Calculated properties

MGGAC gives CaBe2Ge2-type ThCo2P2 a density of states N(E) averaged over approximately EF ± 0.2 eV of 0.292 states/eV per atom, a near-EF spin polarization of 16.66 % and a maximum local spin moment of 0.949 μB.

BEEF-vdW predicts that Ti2Te (P63/mmc, no. 194) has a density of states N(E) averaged over approximately EF ± 0.2 eV of 0.734 states/eV per atom.

DFT-LDA gives HfTe (P4/nmm, no. 129) (+1.2% (001) biaxial strain) a density of states N(E) averaged over approximately EF ± 0.2 eV of 0.494 states/eV per atom, an average band velocity magnitude at EF of 3.234 10⁵ m/s, a strain energy of 4.280 meV per atom and an average in-plane stress (tensile positive) of 2.454 GPa.

HSE12 gives Mg3Pd4Ga2 (P-3m1, no. 164) a density of states N(E) averaged over approximately EF ± 0.2 eV of 0.276 states/eV per atom.

LDA+U gives DyAu3Ga2 (P6/mmm, no. 191) (remark: doubtful: the cells may be in different spin or electronic states, so their differences needn't come from the stated change) a density of states N(E) averaged over approximately EF ± 0.2 eV of 0.864 states/eV per atom, a near-EF spin polarization of -43.55 % and a maximum local spin moment of 5.022 μB.

hybrid DFT (HSE06) gives Mg2Sc2Pt3 (R-3m, no. 166) (+3% (0001) biaxial strain) a density of states N(E) averaged over approximately EF ± 0.2 eV of 0.469 states/eV per atom.

rVV10 predicts that TiF (R-3m, no. 166) ((0001) plane strained biaxially by +2%, remaining dimensions unchanged) (remark: doubtful: the average over energy may be far from the value at the Fermi level itself, and can even change the other way) has a density of states N(E) averaged over approximately EF ± 0.2 eV of 0.449 states/eV per atom and an average band velocity magnitude at EF of 1.103 10⁵ m/s.

rSCAN predicts that CrB-type YSi has a density of states N(E) averaged over approximately EF ± 0.2 eV of 0.486 states/eV per atom and an average band velocity magnitude at EF of 4.672 10⁵ m/s.

DFT-LDA gives Lu2RuP (Amm2, no. 38) (with the lattice vectors of La2RuP) a density of states N(E) averaged over approximately EF ± 0.2 eV of 0.572 states/eV per atom and an average band velocity magnitude at EF of 3.396 10⁵ m/s.

DFT (r2SCAN) predicts that D022 NbPd3 (I4/mmm) (-0.5% biaxial strain in the (110) plane) has a density of states N(E) averaged over approximately EF ± 0.2 eV of 0.450 states/eV per atom, an average band velocity magnitude at EF of 4.762 10⁵ m/s, a strain energy of 0.919 meV per atom and an average in-plane stress (tensile positive) of -1.954 GPa.

AM05 gives W3Pb (Pm-3n, no. 223) a density of states N(E) averaged over approximately EF ± 0.2 eV of 0.593 states/eV per atom.

hybrid DFT (HSE06) predicts that the Sr2Ga2Ge(001) surface (C2/m, no. 12) (10.5 Å thin film) has a density of states N(E) averaged over approximately EF ± 0.2 eV of 0.364 states/eV per atom.

DFT-LDA predicts that Pd6NiBi (P4/mmm, no. 123) (+2% strain along [001], no Poisson relaxation) has a density of states N(E) averaged over approximately EF ± 0.2 eV of 1.478 states/eV per atom, a near-EF spin polarization of -38.38 %, a maximum local spin moment of 0.621 μB, a magnetocrystalline anisotropy per atom (positive favours an easy axis over an easy plane) of -0.042 meV per atom, a magnetocrystalline anisotropy constant K (K > 0 for an easy axis) of -0.451 MJ/m³ and a μ_orb of the most magnetic element of 0.081 μB.

DFT (PBEsol) predicts that YScInGa (F-43m) has a density of states N(E) averaged over approximately EF ± 0.2 eV of 0.518 states/eV per atom, an average band velocity magnitude at EF of 3.787 10⁵ m/s, a GH of 25.14 GPa, a Hill-averaged Young's modulus of 67.44 GPa, a C11 of 81.48 GPa and a C12 of 65.38 GPa.

r2SCAN+SOC predicts that ZrTa3Ge2 (I4mm, no. 107) has a density of states N(E) averaged over approximately EF ± 0.2 eV of 0.322 states/eV per atom.

DFT (PBEsol) gives CoPt2Pd (P4/mmm, no. 123) a density of states N(E) averaged over approximately EF ± 0.2 eV of 1.008 states/eV per atom, an average band velocity magnitude at EF of 4.047 10⁵ m/s, a near-EF spin polarization of -26.24 %, a GH of 105.5 GPa, a Hill-averaged Young's modulus of 277.4 GPa and a C11 of 456.8 GPa.

LAK gives Ti3MoAl2 (P4/mmm) (at 6 GPa) a density of states N(E) averaged over approximately EF ± 0.2 eV of 0.598 states/eV per atom.

hybrid DFT (HSE06) gives CaCu5Si (P4/mmm, no. 123) a density of states N(E) averaged over approximately EF ± 0.2 eV of 0.252 states/eV per atom.

PBEsol+SOC predicts that rhombohedral Po has a density of states N(E) averaged over approximately EF ± 0.2 eV of 0.554 states/eV per atom and an average band velocity magnitude at EF of 12.95 10⁵ m/s.

AM05 gives Co6BGa2 (P-62m) (spins ferromagnetic) a density of states N(E) averaged over approximately EF ± 0.2 eV of 1.332 states/eV per atom, a near-EF spin polarization of -59.30 % and a maximum local spin moment of 1.067 μB.

hybrid DFT (HSE06) gives Co2PtPdSi2 (P4mm) a density of states N(E) averaged over approximately EF ± 0.2 eV of 0.345 states/eV per atom, a GH of 82.05 GPa, a Hill-averaged Young's modulus of 219.8 GPa, a C11 of 299.9 GPa, a C12 of 179.4 GPa and a C13 of 179.9 GPa.

r2SCAN+SOC predicts that Sr2NbO4 (I4/mmm, no. 139) (+2% strain along [110], no Poisson relaxation) has a density of states N(E) averaged over approximately EF ± 0.2 eV of 0.432 states/eV per atom, a strain energy of 3.640 meV per atom and a σ_uniaxial (tensile > 0) of 3.889 GPa.

DFT-LDA predicts that V5Ga (Cmmm) has a density of states N(E) averaged over approximately EF ± 0.2 eV of 1.036 states/eV per atom.

DFT (PBEsol) predicts that FeCo8 (I4/mmm, no. 139) has a density of states N(E) averaged over approximately EF ± 0.2 eV of 1.044 states/eV per atom, a near-EF spin polarization of -68.83 %, a GH of 109.8 GPa, a Hill-averaged Young's modulus of 285.7 GPa, a C11 of 414.1 GPa and a C12 of 106.9 GPa.